Calculated properties

compound, symmetry, theory, remark, result, observed
tetragonal CsK2CoO2, "I4/mmm, No. 139", HSE06, -, theoretical direct band gap 2.66 eV, -
monoclinic CaY2IrO6, "P2_1/c, No. 14", HSE06, -, theoretical direct band gap 1.69 eV, -
tetragonal RbNaZn2F6, "P4/mmm, No. 123", HSE06, -, theoretical direct band gap 7.73 eV; bandgap calculated with spin–orbit coupling (SOC) 6.09 eV, -
orthorhombic Rb2Zn3SiP4, "C222, No. 21", HSE06, -, theoretical direct band gap 1.40 eV; bandgap calculated with spin–orbit coupling (SOC) 1.40 eV, -
trigonal SrMg2Bi2, "P-3m1, No. 164", HSE06, -, theoretical direct band gap 1.13 eV, -
monoclinic Pb3Fe2Te2O12, "Cc, No. 9", HSE06, -, theoretical direct band gap 3.33 eV; D_calc 7.58 g/cm³; signed distance to the hull of all other phases (positive above) -12 meV atom⁻¹, -
TaBO4, I41/amd, PBE0, -, theoretical direct band gap 6.09 eV; D_calc 8.04 g/cm³; signed distance to the hull of all other phases (positive above) -59 meV atom⁻¹, density = 7.86 g/cm³ (behierite)
K3Cr2P3S12, P21/c, HSE06, -, theoretical direct band gap 3.08 eV, -
tetragonal Cu2BeGeSe4, "I-42m, No. 121", HSE06, -, theoretical direct band gap 0.78 eV; bandgap calculated with spin–orbit coupling (SOC) 0.63 eV; theoretical lowest direct bandgap including spin-orbit interaction 0.69 eV, -
CaCoF4, I4/mcm, HSE06, -, theoretical direct band gap 5.34 eV, -
RbAgTeCl6, P312, HSE06, -, theoretical direct band gap 3.73 eV; bandgap calculated with spin–orbit coupling (SOC) 3.33 eV; theoretical lowest direct bandgap including spin-orbit interaction 3.34 eV, -
spinel ZnGa2O4, Fd-3m, HSE06, -, theoretical direct band gap 4.67 eV, -
cubic Fr2LiHoBr6, "Fm-3m, No. 225", r2SCAN+rVV10, 4f levels left out, theoretical direct band gap 4.71 eV; bandgap calculated with spin–orbit coupling (SOC) 4.55 eV; theoretical lowest direct bandgap including spin-orbit interaction 4.55 eV, -
Ba3MgTa2O9, P-3m1, r2SCANh, -, theoretical direct band gap 4.91 eV; bandgap calculated with spin–orbit coupling (SOC) 4.66 eV; D_calc 7.66 g/cm³; signed distance to the hull of all other phases (positive above) -70 meV atom⁻¹, "density = 7.637 g/cm³ (perovskite, theoretical density from lattice constants)"
rhombohedral BaGeF6, "R-3m, No. 166", HSE06, -, theoretical direct band gap 8.56 eV, -
orthorhombic Zr2SnO6, "Pbcn, No. 60", r2SCAN+rVV10, -, theoretical direct band gap 4.67 eV, -